Computed values

With r2SCAN+rVV10, we obtain for WReS3Se (space group P3m1) a unit-cell volume (Z = 1) of 110.5 Å³.
Calculations on LiPS3 (space group C2/m) with PBE yield a volume of the unit cell of 439.3 Å³ and a number of formula units Z of 4.
Calculations on ZnPbTe2 (space group P-4m2) with PBEsol yield a cell volume V of 143.2 Å³ and a number of atoms in the cell of 4.
Calculations on ordered Fe2In0.5Ga0.5N (space group P-6m2) with LDA (remark: doubtful) yield a unit-cell volume (8 atoms) of 84.58 Å³.
Calculations on V3W3Al2 (space group Pmm2) with r2SCAN yield a cell volume of 116.4 Å³, a number of formula units Z of 1 and a volume per atom of 14.55 Å³.
Calculations on PtLaGe2 (space group Cmcm) with SevenNet-l3i5 (machine-learned potential) yield a unit cell volume of 345.3 Å³, a number of atoms in the cell of 16 and a volume per atom of 21.58 Å³.
Calculations on Pt2MoTaSe8 (space group P-6m2) with r2SCAN+rVV10 yield a cell volume V (Z = 1) of 259.1 Å³.
With r2SCAN, we obtain for Hf4CaN6 (space group Cmcm) a unit cell volume (Z = 4) of 556.2 Å³ and a volume per atom of 12.64 Å³.